First-principles data

Within r²SCAN, tetragonal La₅Mg₂Al (I4/mmm) is found to have a zz component of the Mg electric-field-gradient tensor in its principal axis system of 0.61 ×10²¹ V/m², an EFG asymmetry parameter η at the Mg site of 0.26, a Mg quadrupolar coupling magnitude of 2.94 MHz, a highest-frequency Mg NQR line of 0.871 MHz, a zz component of the Al electric-field-gradient tensor in its principal axis system of -0.33 ×10²¹ V/m² and an EFG asymmetry parameter η at the Al site of 0.00.

orthorhombic BNH₂Br₂ (Cmc2₁) was studied in r2SCAN+rVV10, where its zz component of the Br electric-field-gradient tensor in its principal axis system equals 45.8 ×10²¹ V/m², its EFG asymmetry parameter η at the Br site equals 0.09, its Br quadrupolar coupling magnitude equals 342 MHz and its highest-frequency Br NQR line equals 171 MHz.

Within r2SCAN+rVV10, Ba4OCl6 (P63mc) is found to have a zz component of the O electric-field-gradient tensor in its principal axis system of 0.82 ×10²¹ V/m², an EFG asymmetry parameter η at the O site of 0.00, an O quadrupolar coupling magnitude of 0.507 MHz and a highest-frequency O NQR line of 0.152 MHz.

Within r2SCAN+U, triclinic CoSnF₄ (P-1) is found to have a zz component of the Sn electric-field-gradient tensor in its principal axis system of -18.7 ×10²¹ V/m² and an EFG asymmetry parameter η at the Sn site of 0.27.

Within r2SCAN+rVV10, cubic ordered In₀.₈₇₅Al₀.₁₂₅Sb (F-43m) is found to have a zz component of the Al electric-field-gradient tensor in its principal axis system of 0.00 ×10²¹ V/m².

Within r2SCAN+U, monoclinic Na₃Co(AsO₄)(BO₃) (P2₁/m) is found to have a zz component of the Co electric-field-gradient tensor in its principal axis system of 3.27 ×10²¹ V/m², an EFG asymmetry parameter η at the Co site of 0.93, a Co quadrupolar coupling magnitude of 33.2 MHz, a highest-frequency Co NQR line of 6.45 MHz, a zz component of the B electric-field-gradient tensor in its principal axis system of 2.54 ×10²¹ V/m² and an EFG asymmetry parameter η at the B site of 0.38.

Within r2SCAN+rVV10, monoclinic KSnAsTe₃ (P2₁/m) is found to have a zz component of the K electric-field-gradient tensor in its principal axis system of -0.83 ×10²¹ V/m², an EFG asymmetry parameter η at the K site of 0.15, a K quadrupolar coupling magnitude of 1.21 MHz, a highest-frequency K NQR line of 0.609 MHz, a zz component of the Sn electric-field-gradient tensor in its principal axis system of -9.19 ×10²¹ V/m² and an EFG asymmetry parameter η at the Sn site of 0.25.

Within r²SCAN, TiTa5C4 (C2/m) is found to have a zz component of the Ti electric-field-gradient tensor in its principal axis system of 0.34 ×10²¹ V/m², an EFG asymmetry parameter η at the Ti site of 1, a Ti quadrupolar coupling magnitude of 2.03 MHz and a highest-frequency Ti NQR line of 0.388 MHz.

Within r²SCAN, Ba2CuAu3 (Fmmm) is found to have a zz component of the Cu electric-field-gradient tensor in its principal axis system of 5.80 ×10²¹ V/m², an EFG asymmetry parameter η at the Cu site of 0.04, a Cu quadrupolar coupling magnitude of 30.8 MHz and a highest-frequency Cu NQR line of 15.4 MHz.

Within r2SCAN+rVV10, Sb2OTe2 (C2/m) is found to have a zz component of the O electric-field-gradient tensor in its principal axis system of -8.52 ×10²¹ V/m², an EFG asymmetry parameter η at the O site of 0.29, an O quadrupolar coupling magnitude of 5.27 MHz and a highest-frequency O NQR line of 1.56 MHz.

Within r2SCAN+rVV10, monoclinic MgSn₂Br₆ (C2/m) is found to have a zz component of the Mg electric-field-gradient tensor in its principal axis system of -0.92 ×10²¹ V/m², an EFG asymmetry parameter η at the Mg site of 0.51, a Mg quadrupolar coupling magnitude of 4.41 MHz, a highest-frequency Mg NQR line of 1.26 MHz, a zz component of the Sn electric-field-gradient tensor in its principal axis system of -5.21 ×10²¹ V/m² and an EFG asymmetry parameter η at the Sn site of 0.81.

Within r2SCAN+rVV10, Ba2Cu2As3 (Cmcm) is found to have a zz component of the Cu electric-field-gradient tensor in its principal axis system of 8.01 ×10²¹ V/m², an EFG asymmetry parameter η at the Cu site of 0.29, a Cu quadrupolar coupling magnitude of 42.6 MHz and a highest-frequency Cu NQR line of 21.6 MHz.

tetragonal LaRhIrSnP (P4/nmm) was studied in r²SCAN, where its zz component of the La electric-field-gradient tensor in its principal axis system equals -5.10 ×10²¹ V/m², its EFG asymmetry parameter η at the La site equals 0.00, its La quadrupolar coupling magnitude equals 25.4 MHz, its highest-frequency La NQR line equals 5.44 MHz, its zz component of the Rh electric-field-gradient tensor in its principal axis system equals -2.55 ×10²¹ V/m² and its EFG asymmetry parameter η at the Rh site equals 0.00.

Within r2SCAN+rVV10, AuSBr (P21/c) is found to have a zz component of the S electric-field-gradient tensor in its principal axis system of -8.79 ×10²¹ V/m², an EFG asymmetry parameter η at the S site of 0.09, a S quadrupolar coupling magnitude of 14.7 MHz, a highest-frequency S NQR line of 7.38 MHz, a zz component of the Br electric-field-gradient tensor in its principal axis system of 48.1 ×10²¹ V/m² and an EFG asymmetry parameter η at the Br site of 0.05.

triclinic C₁₂H₁₄N₂O₇S (P-1) was studied in r2SCAN+rVV10, where its zz component of the S electric-field-gradient tensor in its principal axis system equals 2.05 ×10²¹ V/m², its EFG asymmetry parameter η at the S site equals 0.84, its S quadrupolar coupling magnitude equals 3.45 MHz and its highest-frequency S NQR line equals 1.91 MHz.

CaMgAg6 (Pmm2) was studied in r²SCAN, where its zz component of the Ca electric-field-gradient tensor in its principal axis system equals 0.61 ×10²¹ V/m², its EFG asymmetry parameter η at the Ca site equals 0.49, its Ca quadrupolar coupling magnitude equals 0.605 MHz, its highest-frequency Ca NQR line equals 0.126 MHz, its zz component of the Mg electric-field-gradient tensor in its principal axis system equals 0.24 ×10²¹ V/m² and its EFG asymmetry parameter η at the Mg site equals 0.01.

Within r²SCAN, orthorhombic SrPdIn₃ (Pnma) is found to have a zz component of the Sr electric-field-gradient tensor in its principal axis system of 3.45 ×10²¹ V/m², an EFG asymmetry parameter η at the Sr site of 0.66, a Sr quadrupolar coupling magnitude of 25.5 MHz, a highest-frequency Sr NQR line of 4.09 MHz, a zz component of the Pd electric-field-gradient tensor in its principal axis system of 0.81 ×10²¹ V/m² and an EFG asymmetry parameter η at the Pd site of 0.42.

tetragonal La₂Ni₄InSi₃ (P-4m2) was studied in r²SCAN, where its zz component of the La electric-field-gradient tensor in its principal axis system equals 7.15 ×10²¹ V/m², its EFG asymmetry parameter η at the La site equals 0.33, its La quadrupolar coupling magnitude equals 35.6 MHz, its highest-frequency La NQR line equals 7.54 MHz, its zz component of the In electric-field-gradient tensor in its principal axis system equals -9.41 ×10²¹ V/m² and its EFG asymmetry parameter η at the In site equals 0.00.

cubic Ag₃NbTe₄ (P-43m) was studied in r2SCAN+rVV10, where its zz component of the Ag electric-field-gradient tensor in its principal axis system equals -4.16 ×10²¹ V/m², its EFG asymmetry parameter η at the Ag site equals 0.00, its zz component of the Nb electric-field-gradient tensor in its principal axis system equals 0.00 ×10²¹ V/m², its zz component of the Te electric-field-gradient tensor in its principal axis system equals -6.34 ×10²¹ V/m² and its EFG asymmetry parameter η at the Te site equals 0.00.

Within r²SCAN, trigonal Fe₂Co₃Ga (P-3m1) is found to have a zz component of the Ga electric-field-gradient tensor in its principal axis system of 0.62 ×10²¹ V/m², an EFG asymmetry parameter η at the Ga site of 0.00, a Ga quadrupolar coupling magnitude of 2.55 MHz and a highest-frequency Ga NQR line of 1.28 MHz.

CeIrSb (Pnma) was studied in r²SCAN, where its zz component of the Sb electric-field-gradient tensor in its principal axis system equals 6.60 ×10²¹ V/m², its Sb quadrupolar coupling magnitude equals 86.7 MHz and its highest-frequency Sb NQR line equals 25.9 MHz.

trigonal Eu₂H₃Cl (P-3m1) was studied in r²SCAN, where its zz component of the Eu electric-field-gradient tensor in its principal axis system equals 10.2 ×10²¹ V/m², its EFG asymmetry parameter η at the Eu site equals 0.00, its Eu quadrupolar coupling magnitude equals 222 MHz, its highest-frequency Eu NQR line equals 66.6 MHz, its zz component of the Cl electric-field-gradient tensor in its principal axis system equals 0.186 ×10²¹ V/m² and its EFG asymmetry parameter η at the Cl site equals 0.00.

Within r2SCAN+U, monoclinic Rb₂NaPuCl₆ (P2₁/c) is found to have a zz component of the Rb electric-field-gradient tensor in its principal axis system of -1.31 ×10²¹ V/m², an EFG asymmetry parameter η at the Rb site of 0.57, a Rb quadrupolar coupling magnitude of 4.23 MHz, a highest-frequency Rb NQR line of 2.23 MHz, a zz component of the Na electric-field-gradient tensor in its principal axis system of 0.147 ×10²¹ V/m² and an EFG asymmetry parameter η at the Na site of 0.39.

Y3Ru4Al12 (P63/mmc) was studied in r²SCAN, where its zz component of the Y electric-field-gradient tensor in its principal axis system equals 6.70 ×10²¹ V/m² and its EFG asymmetry parameter η at the Y site equals 0.13.